DFT results

zirconium sulfide (Zr2S3) (P2_1/m, no. 11)
functional: r2SCAN meta-GGA
number of 4d electrons per zirconium atom in filled states: 2.9
number of 3p electrons per sulfur atom in filled states: 4.6
centroid of the occupied S 3p PDOS (EF = 0): -4.47 eV

CsAuTe2Se (C2/c, no. 15), (110) face, d_slab = 11.6 Å
functional: DFT-LDA
remark: doubtful: it includes the strain energy of another functional's geometry
surface formation energy: 0.2 J m-2

Cu(001)–PbF2(111) interface
functional: r2SCAN+rVV10
remark: this method failed a lab check: a work of adhesion's change between two substrates
work of separation: 0.700 J m-2
interfacial work of adhesion (bounded above by 2γ of the metal): 0.696 J m-2
contact angle θ: 131 °

HfGa2 (Imma)
functional: r2SCAN meta-GGA
Vzz(Hf): -10.8 ×10²¹ V/m²
ηQ(Hf): 0.05
Hf quadrupolar coupling constant CQ (absolute value): 881 MHz
position of the highest-frequency peak in the hafnium NQR spectrum: 189 MHz
Vzz(Ga): 5.96 ×10²¹ V/m²
ηQ(Ga): 0.00